monoclinic BeCsF4Tl (P21/m) | r²SCAN | average net Bader charge per Cs atom 0.93 e | average net Bader charge per Tl atom 0.86 e | average net Bader charge per Be atom 1.78 e | average net Bader charge per F atom -0.89 e
tetragonal NbSb2SiTi4 (I4/mcm) | r²SCAN | average net Bader charge per Ti atom 1.10 e | average net Bader charge per Nb atom 0.33 e | average net Bader charge per Si atom -1.64 e | average net Bader charge per Sb atom -1.55 e
CaCrFeP2 (I-4m2) | r²SCAN | average net Bader charge per Ca atom 1.44 e | average net Bader charge per Cr atom 0.81 e | average net Bader charge per Fe atom 0.33 e | average net Bader charge per P atom -1.29 e
tetragonal B2Fe5SiV2 (P4/mbm) | r²SCAN | average net Bader charge per V atom 1.19 e | average net Bader charge per Fe atom -0.28 e | average net Bader charge per Si atom 0.29 e | average net Bader charge per B atom -0.62 e